Calculated properties

1. monoclinic Ba3P3Sn in P21/c, No. 14, positive charge carriers (holes): r2SCAN with spin–orbit coupling (remark: The undoped crystal's own electrons and holes change the coefficient by 10 μV/K or more up to 10¹⁸ per cm³ at 900 K, and the second set's often at heavier doping and lower temperature too. Those values hang on the gap, and on giving electrons and holes the same relaxation time. r2SCAN usually makes a gap too narrow. HSE06 gives these bands a gap of 1.37 eV) Seebeck coefficient at room temperature and a carrier concentration of 1e+18 cm⁻³ 502 μV K⁻¹, Seebeck coefficient at room temperature and a carrier concentration of 1e+19 cm⁻³ 306 μV K⁻¹, Seebeck coefficient at room temperature and a carrier concentration of 1e+20 cm⁻³ 134 μV K⁻¹
2. cubic Pb2ScTaO6 in Fm-3m, holes: r2SCAN with spin–orbit coupling Seebeck coefficient at room temperature and a carrier concentration of 1e+18 cm⁻³ 532 μV K⁻¹, Seebeck coefficient at room temperature and a carrier concentration of 1e+19 cm⁻³ 338 μV K⁻¹, Seebeck coefficient at room temperature and a carrier concentration of 1e+20 cm⁻³ 172 μV K⁻¹, Seebeck coefficient at room temperature and a carrier concentration of 1e+21 cm⁻³ 116 μV K⁻¹
3. Cu2O3 in Fdd2, electrons: r2SCAN with spin–orbit coupling (remark: The undoped crystal's own electrons and holes change the coefficient by 10 μV/K or more up to 10¹⁸ per cm³ at 300 K, up to 10²⁰ at 600 K and up to 10²⁰ at 900 K, and the second set's often at heavier doping and lower temperature too. Those values hang on the gap, and on giving electrons and holes the same relaxation time. r2SCAN usually makes a gap too narrow. HSE06 gives these bands a gap of 1.52 eV) Seebeck coefficient at room temperature and a carrier concentration of 1e+18 cm⁻³ -619 μV K⁻¹, Seebeck coefficient at room temperature and a carrier concentration of 1e+19 cm⁻³ -432 μV K⁻¹, Seebeck coefficient at room temperature and a carrier concentration of 1e+20 cm⁻³ -238 μV K⁻¹, Seebeck coefficient at room temperature and a carrier concentration of 1e+21 cm⁻³ -74 μV K⁻¹
4. cubic C3Y4 in I-43d, No. 220, n-type conduction: r2SCAN with spin–orbit coupling (remark: The undoped crystal's own electrons and holes change the coefficient by 10 μV/K or more up to 10¹⁸ per cm³ at 900 K, and the second set's often at heavier doping and lower temperature too. Those values hang on the gap, and on giving electrons and holes the same relaxation time. r2SCAN usually makes a gap too narrow. HSE06 gives these bands a gap of 1.13 eV) Seebeck coefficient at room temperature and a carrier concentration of 1e+18 cm⁻³ -452 μV K⁻¹, Seebeck coefficient at room temperature and a carrier concentration of 1e+19 cm⁻³ -259 μV K⁻¹, Seebeck coefficient at room temperature and a carrier concentration of 1e+20 cm⁻³ -101 μV K⁻¹, Seebeck coefficient at room temperature and a carrier concentration of 1e+21 cm⁻³ -32 μV K⁻¹
5. sulvanite-type Cu3Se4Ta in P-43m, No. 215, positive charge carriers (holes): HSE06 with spin–orbit coupling Seebeck coefficient at room temperature and a carrier concentration of 1e+18 cm⁻³ 528 μV K⁻¹, Seebeck coefficient at room temperature and a carrier concentration of 1e+19 cm⁻³ 333 μV K⁻¹, Seebeck coefficient at room temperature and a carrier concentration of 1e+20 cm⁻³ 162 μV K⁻¹, Seebeck coefficient at room temperature and a carrier concentration of 1e+21 cm⁻³ 61 μV K⁻¹
6. 1T-S2Ti in P-3m1, No. 164, n-type conduction: r2SCAN with spin–orbit coupling (remark: The undoped crystal's own electrons and holes change the coefficient by 10 μV/K or more up to 10¹⁹ per cm³ at 300 K, up to 10²⁰ at 600 K and up to 10²¹ at 900 K, and the second set's often at heavier doping and lower temperature too. Those values, of which some even have their sign reversed, hang on the gap, and on giving electrons and holes the same relaxation time. r2SCAN usually makes a gap too narrow. HSE06 gives these bands a gap of 0.57 eV) Seebeck coefficient at room temperature and a carrier concentration of 1e+18 cm⁻³ 46 μV K⁻¹, Seebeck coefficient at room temperature and a carrier concentration of 1e+19 cm⁻³ -244 μV K⁻¹, Seebeck coefficient at room temperature and a carrier concentration of 1e+20 cm⁻³ -194 μV K⁻¹, Seebeck coefficient at room temperature and a carrier concentration of 1e+21 cm⁻³ -69 μV K⁻¹
7. monoclinic Nb2NiS4Se2 in C2/m, No. 12, n-type conduction: HSE06 with spin–orbit coupling Seebeck coefficient at room temperature and a carrier concentration of 1e+20 cm⁻³ -4 μV K⁻¹, Seebeck coefficient at room temperature and a carrier concentration of 1e+21 cm⁻³ -1 μV K⁻¹
8. trigonal BiO8ScV2 in P-3m1, No. 164, positive charge carriers (holes): r2SCAN with spin–orbit coupling Seebeck coefficient at room temperature and a carrier concentration of 1e+18 cm⁻³ 660 μV K⁻¹, Seebeck coefficient at room temperature and a carrier concentration of 1e+19 cm⁻³ 462 μV K⁻¹, Seebeck coefficient at room temperature and a carrier concentration of 1e+20 cm⁻³ 269 μV K⁻¹, Seebeck coefficient at room temperature and a carrier concentration of 1e+21 cm⁻³ 102 μV K⁻¹
9. orthorhombic As2Ga5PS3 in Pmm2, No. 25, positive charge carriers (holes): r2SCAN with spin–orbit coupling Seebeck coefficient at room temperature and a carrier concentration of 1e+18 cm⁻³ 488 μV K⁻¹, Seebeck coefficient at room temperature and a carrier concentration of 1e+19 cm⁻³ 292 μV K⁻¹, Seebeck coefficient at room temperature and a carrier concentration of 1e+20 cm⁻³ 128 μV K⁻¹, Seebeck coefficient at room temperature and a carrier concentration of 1e+21 cm⁻³ 51 μV K⁻¹
10. Mg2B24C in P-4n2, electrons: r2SCAN with spin–orbit coupling Seebeck coefficient at room temperature and a carrier concentration of 1e+18 cm⁻³ -451 μV K⁻¹, Seebeck coefficient at room temperature and a carrier concentration of 1e+19 cm⁻³ -258 μV K⁻¹, Seebeck coefficient at room temperature and a carrier concentration of 1e+20 cm⁻³ -100 μV K⁻¹, Seebeck coefficient at room temperature and a carrier concentration of 1e+21 cm⁻³ -38 μV K⁻¹
11. MgPSeS2 in C2/m, holes: HSE06 with spin–orbit coupling Seebeck coefficient at room temperature and a carrier concentration of 1e+18 cm⁻³ 598 μV K⁻¹, Seebeck coefficient at room temperature and a carrier concentration of 1e+19 cm⁻³ 401 μV K⁻¹, Seebeck coefficient at room temperature and a carrier concentration of 1e+20 cm⁻³ 216 μV K⁻¹, Seebeck coefficient at room temperature and a carrier concentration of 1e+21 cm⁻³ 73 μV K⁻¹
12. GaGeO3 in P-31m, holes: r2SCAN with spin–orbit coupling Seebeck coefficient at room temperature and a carrier concentration of 1e+18 cm⁻³ 580 μV K⁻¹, Seebeck coefficient at room temperature and a carrier concentration of 1e+19 cm⁻³ 383 μV K⁻¹, Seebeck coefficient at room temperature and a carrier concentration of 1e+20 cm⁻³ 198 μV K⁻¹, Seebeck coefficient at room temperature and a carrier concentration of 1e+21 cm⁻³ 85 μV K⁻¹